Computed values

Q: What does r²SCAN give for Sc2FeRh (P4/mmm)?
A: The E above hull is 123 meV per atom, the atomization energy per atom is 5.02 eV per atom, the electronic density of states at the Fermi level N(EF) is 0.85 per eV per atom, the bare linear specific-heat coefficient γb is 8.00 mJ/(mol K²) and the ρ_calc is 6.17 g cm⁻³.

Q: What does r2SCAN+U+rVV10 give for NiOCl (Pmmn)?
A: The E above hull is 154 meV per atom, the electronic density of states at the Fermi level N(EF) is 0.34 per eV per atom, the bare linear specific-heat coefficient γb is 2.43 mJ/(mol K²) and the ρ_calc is 4.14 g cm⁻³.

Task: estimate the r2SCAN+rVV10 result for La5PdTe2 (Pbam).
Answer: E above hull 56 meV per atom, atomization energy per atom 4.91 eV per atom, electronic density of states at the Fermi level N(EF) 1.20 per eV per atom, bare linear specific-heat coefficient γb 22.64 mJ/(mol K²), ρ_calc 7.05 g cm⁻³ and DFT+SOC formation energy -1.078 eV per atom

Q: What does r²SCAN give for Fe2As3 (R-3c)?
A: The E above hull is 110 meV per atom, the atomization energy per atom is 3.60 eV per atom, the electronic density of states at the Fermi level N(EF) is 0.13 per eV per atom, the bare linear specific-heat coefficient γb is 1.55 mJ/(mol K²) and the ρ_calc is 7.03 g cm⁻³.